Simulation summary

At the r²SCAN+rVV10 level, CsBaYCl6 in P-31c shows a cell volume V (Z = 2) of 674.1 Å³. At the DFT-HSE06 level, PON in Cc shows a cell volume V of 153.2 Å³ and a number of atoms in the cell of 12. According to HSE12, Co3GeAl2 in P4/mmm (remark: doubtful) has a cell volume V of 70.07 Å³, a number of formula units Z of 1 and a volume per atom of 11.68 Å³. According to vdW-DF3-opt1, RuBC in Amm2 has a cell volume V (Z = 2) of 54.16 Å³. At the DFT-PBEsol level, ZrCd2 in I4/mmm shows a cell volume V (6 atoms) of 122.8 Å³. According to DFT-r2SCAN, ScYN2 in P2/m has a cell volume V (12 atoms) of 157.1 Å³ and a volume per atom of 13.10 Å³. At the MACE-MPA-0 (machine-learned potential) level, SrAl2HfO6 in Imm2 shows a cell volume V of 212.1 Å³, a number of formula units Z of 2 and a volume per atom of 10.61 Å³. According to DFT-r2SCAN, LiCu in P4/mmm has a cell volume V of 24.94 Å³ and a number of atoms in the cell of 2. At the DFT-r2SCAN level, Cs2KLaF6 in P21/c shows a cell volume V (20 atoms) of 453.8 Å³. At the DFT (LDA) level, SnSi5 in I-4m2 shows a cell volume V of 257.9 Å³ and a number of atoms in the cell of 12. According to DFT-HSE06, EuCo2Si2 in I4/mmm has a cell volume V of 155.8 Å³ and a number of formula units Z of 2. At the DFT-r2SCAN level, Li3La in Cmcm shows a cell volume V (Z = 4) of 406.2 Å³.